Calculated properties

We ran HSE06 on monoclinic SrRu₃O₉ [P2₁/m, No. 11] and found that its calculated bandgap is 0.29 eV.

When cubic BiCu₇O₁₂ [Im3̄, No. 204] is calculated with r2SCAN, the formation energy from the elements is -0.69 eV atom⁻¹.

When rhombohedral SbScO₃ [R3m, No. 160] is calculated with MACE-MPA-0 (machine-learned potential), the formation energy from the elements is -2.55 eV atom⁻¹.

We ran a fit to the RPA's screening (on r²SCAN's bands) on Ga16BiAs15 [I-43m] and found that its range-separation parameter of the model dielectric function is 1.18 Å⁻¹.

We ran r2SCAN on tetragonal CrAu₈ [I4/mmm, No. 139] and found that its bulk modulus is 148 GPa.

When rhombohedral RbTl₂AlF₆ [R3̄m, No. 166] is calculated with r2SCAN, the electron effective mass in the ab plane is 0.58 m_e and the electron effective mass along c is 0.61 m_e.

We ran r²SCAN+rVV10 on tetragonal FrDyTe₄ [P4/nbm, No. 125] (remark: 4f levels left out) and found that its energy above the convex hull is 0.0 meV per atom, its ρ is 6.63 g/cm³ and its SOC-corrected formation energy is -1.095 eV atom⁻¹.

We ran r2SCAN on monoclinic Ga₂AlP₃ [Cm, No. 8] (4 GPa) and found that its calculated bandgap is 1.80 eV.

When RbPu2Br5 [I4/mcm] is calculated with r²SCAN+U, the distance between the nearest plutonium and bromine atoms is 3.06 Å and the distance between the nearest rubidium and bromine atoms is 3.64 Å.

When orthorhombic Mg₃Pd₄Au [Pmmm, No. 47] is calculated with r2SCAN, the average QTAIM atomic volume of Mg is 5.6 Å³, the average QTAIM atomic volume of Pd is 22.4 Å³ and the average QTAIM atomic volume of Au is 20.1 Å³.

When orthorhombic MgCdZnTe₃ [Imm2, No. 44] is calculated with r2SCAN, the lowest optical phonon frequency at Γ (imaginary shown as negative) is 38.74 1/cm, the mean κ_lat (T = 300 K) is 5.827 W/m-K and the orientation-averaged phonon thermal conductivity at 300 K for isotopically pure material is 5.992 W/m-K.

When orthorhombic Sc₃Mg₄In [Immm, No. 71] is calculated with r2SCAN, the ⟨q_Bader⟩(Sc) is 0.92 e, the ⟨q_Bader⟩(Mg) is -0.07 e and the ⟨q_Bader⟩(In) is -2.50 e.

We ran a learned potential, on a structure that the potential relaxed and DFT didn't on BaZnSbTe4 [C2/m] and found that its mean atomic volume of the structure optimised with a machine-learned potential and not with DFT is 35.74 Å³/atom, its E_f (MLIP energy and geometry, not DFT-relaxed) is -0.758 eV atom⁻¹ and its MLIP energy above competing phases (MLIP-relaxed structure, no DFT relaxation) is 66 meV per atom.

We ran r2SCAN on tetragonal VFeRhIr [I4̄m2, No. 119] and found that its absorptive part of the interband relative permittivity at 0.5 eV is 48, its absorptive part of the interband relative permittivity at 0.75 eV is 53, its absorptive part of the interband relative permittivity at 1 eV is 48, its absorptive part of the interband relative permittivity at 1.25 eV is 42, its absorptive part of the interband relative permittivity at 1.5 eV is 48 and its absorptive part of the interband relative permittivity at 2 eV is 40.

When interstitial Te in CdZnTe2 [P-4m2] is calculated with r²SCAN+rVV10 with HSE06 band edges, the (+/0) donor level above the valence band is 0.24 eV and the (+/0) donor level below the conduction band is 1.58 eV.

We ran r2SCAN on a (112̄0) slab of hexagonal CaLaPd₄Ge₂ [P6̄m2, No. 187] (d_slab = 4.3 Å) and found that its work function φ is 3.42 eV.

When the neutral aluminum vacancy in Ti₂AlC MAX phase (at the Al-rich extreme) is calculated with r2SCAN, the defect formation energy is 3.04 eV.

We ran r²SCAN+rVV10 on cubic ordered InSb₀.₁₂₅As₀.₈₇₅ [F4̄3m, No. 216] and found that its position of the reflectivity dip is 420 nm and its reflectance at the dip is 35 %.

When tetragonal La₂Pd₂O₅(100)/orthorhombic SrZnO₂(001) is calculated with r²SCAN+rVV10, the interfacial work of separation is 1.66 J/m^2, the shortest interfacial contact distance is 2.37 Å and the interface dipole is -0.122 eV.

We ran r2SCAN on rhombohedral lanthanum gallate and found that its per cent change in a-axis length for a unit-cell volume change of 1 per cent is 0.32 and its percentage change in lattice constant c for a volume change of 1% is 0.35.

When monoclinic Ba₆Te₃SeS₂ [C2/m, No. 12] (T = 300 K) is calculated with r²SCAN+rVV10, the κ_lat is 3.4 W/m-K, the κL (isotopically pure) is 3.4 W/m-K, the lattice contribution to the thermal conductivity with 100 nm grains is 2.3 W/m-K, the lattice component of thermal diffusivity is 3.2 mm²/s, the CV is 1.06 MJ/(m³ K) and the heat-capacity-weighted anharmonic phonon linewidth as a percentage of frequency is 1.7.

When orthorhombic HfRhGa₄ [Cmcm, No. 63] is calculated with r2SCAN, the reflectivity (450 nm) is 55 %, the reflectivity (550 nm) is 59 %, the reflectivity (633 nm) is 58 % and the reflectivity (650 nm) is 58 %.

We ran r2SCAN on tetragonal HfRhPtGa [I4̄m2, No. 119] and found that its density of states at the Fermi level with spin-orbit coupling is 0.11 per eV per atom.

We ran PBEsol on monoclinic CrAuSe₄ [P2/m, No. 10] (spin spiral, turn angle 120°) and found that its largest on-site spin moment is 2.695 Bohr magnetons, its magnetic energy difference ΔE vs. the FM-start calculation is -34.87 meV per Cr atom and its density of electronic states g(E) within roughly 0.4 eV on either side of the Fermi level is 0.215 states/eV per atom.